Calculated properties

P2O3 (phosphorus trioxide) in P21/m, #11
functional: PET-MAD-S 1.6+D3(BJ) (machine-learned potential)
cell volume: 301.7 Å³
number of atoms in the cell: 20

T′-phase lanthanum cuprate
functional: DFT-HSE06
cell volume: 200.2 Å³
number of atoms in the cell: 14
volume per atom: 14.30 Å³

MgMnCu4Al2 in P4/mmm
functional: PET-OMat-S (machine-learned potential)
remark: not the ground state
cell volume: 108.3 Å³
number of atoms in the cell: 8

Ag3Ni3Ru2 in Pmm2, #25
functional: SevenNet-l3i5 (machine-learned potential)
cell volume: 115.1 Å³
number of atoms in the cell: 8

Sr3TeO6 (strontium orthotellurate) in P21/c, #14
functional: DFT-r2SCAN
cell volume (Z = 4): 578.0 Å³

Ga2IrRuSr in I-4m2, #119
functional: DFT-r2SCAN
cell volume (10 atoms): 191.9 Å³
volume per atom: 19.19 Å³

PbBaFr2F6 in R3, #146
functional: DFT-PBEsol
cell volume (hexagonal axes, Z = 3): 706.1 Å³

Hf2NbN3 in Cmcm
functional: DFT-r2SCAN
cell volume: 270.4 Å³
number of formula units Z: 4
volume per atom: 11.27 Å³

Pb4CGe3 in P3m1, #156
functional: DFT-r2SCAN
cell volume: 221.0 Å³
number of atoms in the cell: 8
volume per atom: 27.63 Å³

Na2Li2TeSe in R3m
functional: DFT-PBE
cell volume (hexagonal axes): 458.3 Å³
number of atoms in the cell: 18

Co3Sr2Ge in R-3m, #166
functional: DFT-r2SCAN
remark: doubtful: it relaxed to a cell whose proportions differ from the given one's by over 8%
cell volume (hexagonal axes, Z = 3): 341.7 Å³
volume per atom: 18.98 Å³

InAg2Ca in Fm-3m, #225
functional: PET-OMAD-S (machine-learned potential)
cell volume (16 atoms): 330.9 Å³

AgMo in R-3m, #166
functional: DFT (LDA)
cell volume (hexagonal axes, 6 atoms): 92.43 Å³

TiNi3O5 in P-1, #2
functional: r2SCAN+U
cell volume: 361.1 Å³
number of formula units Z: 4

AlPd4U in F-43m, #216
functional: HISS
cell volume (Z = 4): 417.5 Å³
volume per atom: 17.40 Å³

SrZrO3 (strontium zirconate) in Imma, #74
functional: r2SCAN+U
cell volume (20 atoms): 278.4 Å³
volume per atom: 13.92 Å³

RhTa4 in I4/m, #87
functional: DFT-r2SCAN
cell volume: 170.7 Å³
number of atoms in the cell: 10
volume per atom: 17.07 Å³

Zr3Hf3S2Se10 in Cm, #8
functional: rev-vdW-DF2
cell volume (36 atoms): 885.2 Å³

Hf4AsSnN2 in P-6m2, #187
functional: DFT-PBEsol
cell volume (Z = 1): 125.2 Å³

As2SeS2 in Cm, #8
functional: rev-vdW-DF2
cell volume (Z = 4): 446.4 Å³

ZrMoN2 in P-3m1
functional: DFT-PBEsol
cell volume: 43.61 Å³
number of formula units Z: 1

ZnS (zinc sulfide) in P3m1, #156
functional: DFT-r2SCAN
cell volume: 782.8 Å³
number of formula units Z: 20
volume per atom: 19.57 Å³

rhombohedral scandium fluoride in R-3c, #167
functional: DFT-PBEsol
cell volume (hexagonal axes): 390.7 Å³
number of formula units Z: 6

ZnCr2C in R-3m, #166
functional: DFT-r2SCAN
cell volume (hexagonal axes): 131.0 Å³
number of atoms in the cell: 12